Computed values

DFT-r2SCAN predicts that YZr<sub>2</sub>NiCu<sub>2</sub>Al<sub>3</sub> (space group No. 38) has a Cu quadrupolar coupling constant C<sub>Q</sub> (absolute value) of 11.2 MHz and a position of the highest-frequency peak in the copper NQR spectrum of 5.96 MHz.
r2SCAN+rVV10 gives amorphous Si87Mg13 oxide (remark: a learned potential made the glass; the cells have voids) an optical relative permittivity ε<sub>opt</sub> of 2.22 and a static dielectric constant of 4.54.
r2SCAN+SOC predicts that RbAu2PSe4 (space group I222) (+2.25% biaxial strain in the (001) plane) has a hole conductivity effective mass (directional harmonic mean) of 0.855 m0, an energy relative to the unstrained structure of 4.257 meV/atom and an average in-plane stress (σ<sub>xx</sub> + σ<sub>yy</sub>)/2 (tensile > 0) of 1.004 GPa.
r2SCAN+rVV10 predicts that AgInTe<sub>2</sub> (space group No. 115) has an elastic constant C<sub>11</sub> of 67.9 GPa, an elastic constant C<sub>12</sub> of 27.5 GPa, an elastic constant C<sub>13</sub> of 39.4 GPa, an elastic constant C<sub>33</sub> of 56.8 GPa, an elastic constant C<sub>44</sub> of 18.6 GPa and an elastic constant C<sub>66</sub> of 7.4 GPa.
DFT-r2SCAN predicts that MgHfIrAl (space group No. 216) has a lattice constant a of 6.388 Å, a theoretical density of 10.76 g cm⁻³, a ⟨d<sub>NN</sub>⟩ of 2.766 Å and an average bond length from Hf to its 8 closest atoms of 2.766 Å.
r2SCAN+U predicts that TlUCl5 (space group C2/c) has a ⟨V<sub>Bader</sub>⟩(Tl) of 33.7 Å^3, a ⟨V<sub>Bader</sub>⟩(U) of 19.2 Å^3 and a ⟨V<sub>Bader</sub>⟩(Cl) of 34.6 Å^3.
r2SCAN+rVV10 predicts that C<sub>28</sub>H<sub>16</sub>Br<sub>4</sub>N<sub>4</sub> (space group No. 2) has an E<sub>hull</sub> of 398 meV/atom, a cohesive energy (E<sub>coh</sub>) of 5.23 eV/atom and a theoretical density of 2.01 g cm⁻³.
DFT-PBEsol gives RbScGeBr<sub>6</sub> (space group No. 149) (remark: doubtful) a conduction-band effective mass of 7.29 m0.